Calculated properties

Formula & Symmetry & Functional & Result \\
\hline
GaIr2TiY & I-4m2, #119 & DFT-r2SCAN & unit cell volume (Z = 2) 183.5 Å³ \\
Sr10Ce2Cu3O6N6 & Immm & DFT-r2SCAN & unit cell volume (54 atoms) 933.7 Å³; volume per atom 17.29 Å³ \\
Ba2CdIn2MgPt4 & C222, #21 & DFT-HSE06 & unit cell volume 476.8 Å³; number of formula units Z 2 \\
AsGa3PSb & Cm, #8 & PET-MAD-S 1.6 (machine-learned potential) & unit cell volume 284.7 Å³; number of formula units Z 2 \\
CaP2PdRh & I-4m2, #119 & DFT-r2SCAN & unit cell volume (10 atoms) 160.2 Å³ \\
AlMg2N12Ti9 & P-3m1, #164 & DFT-r2SCAN & unit cell volume 225.8 Å³; number of atoms in the cell 24 \\
LaFI2 & P63/mmc & r2SCAN+D3(BJ) & unit cell volume 250.0 Å³; number of atoms in the cell 8 \\
CBr3F3Ge & C2/m & rVV10 & unit cell volume 757.6 Å³; number of atoms in the cell 32; volume per atom 23.67 Å³ \\
C18H24N2O4 & P-1, #2 & PET-MAD-S 1.6+D3(BJ) (machine-learned potential) & unit cell volume 414.4 Å³; number of formula units Z 1; volume per atom 8.632 Å³ \\
Ag2Nb5 & I4/mmm, #139 & PET-OMat-S (machine-learned potential) & unit cell volume 254.9 Å³; number of formula units Z 2 \\
CuGaO8W2 & P2, #3 & PET-OMat-S (machine-learned potential) & unit cell volume (Z = 1) 135.0 Å³ \\
magnesium polonide & F-43m, #216 & r2SCAN+rVV10 & unit cell volume (Z = 4) 290.9 Å³ \\
germanium(IV) selenide & P-3m1, #164 & optB86b-vdW & unit cell volume (Z = 1) 68.88 Å³ \\
PtRu4Y5 & P4/mmm, #123 & DFT-r2SCAN & unit cell volume 198.0 Å³; number of formula units Z 1; volume per atom 19.80 Å³ \\
ε-gallium(II) telluride & - & DFT (LDA) & unit cell volume 228.7 Å³; number of atoms in the cell 8 \\
CaMg4Rh6Sb6 & Im-3m, #229 & DFT-r2SCAN & unit cell volume (Z = 2) 680.7 Å³; volume per atom 20.02 Å³ \\